Calculated properties

* Sr3Pt2Ga3 (Cmcm, orthorhombic): r²SCAN DOS at the Fermi level 0.51 per eV per atom
* TaPd2Se3 (P2_1/m, monoclinic): r2SCAN+rVV10 DOS at the Fermi level 0.42 per eV per atom
* CaAuIn4 (Cmcm, orthorhombic): r²SCAN DOS at the Fermi level 0.25 per eV per atom
* Ca3Pd4In4 (Immm, orthorhombic): r²SCAN DOS at the Fermi level 0.43 per eV per atom
* Ta4Cr3Mn (P4/mmm, tetragonal): r²SCAN DOS at the Fermi level 0.66 per eV per atom
* TaMnAl (R-3m): r²SCAN DOS at the Fermi level 0.54 per eV per atom
* CuPdOSe (P4/nmm, tetragonal): r²SCAN DOS at the Fermi level 0.36 per eV per atom
* TaNiB3 (Cmcm, orthorhombic): r²SCAN DOS at the Fermi level 0.39 per eV per atom
* RuPt (P4/nmm): r²SCAN DOS at the Fermi level 0.84 per eV per atom
* Ir2HfAl (I4/mmm, tetragonal): r²SCAN DOS at the Fermi level 0.18 per eV per atom
* Ni5Pt6Sb (Immm): r²SCAN DOS at the Fermi level 0.80 per eV per atom
* Y2FeNiC (P4/mmm, tetragonal): r²SCAN DOS at the Fermi level 0.54 per eV per atom
* Y2MgPd3Al4 (P-4m2, tetragonal): r²SCAN DOS at the Fermi level 0.63 per eV per atom
* CaPdAuBi (F-43m, cubic): r²SCAN DOS at the Fermi level 0.32 per eV per atom
* SrRhZn2 (Cmcm, orthorhombic): r²SCAN DOS at the Fermi level 0.47 per eV per atom
* TiZn2Sn (P4/mmm): r²SCAN DOS at the Fermi level 0.30 per eV per atom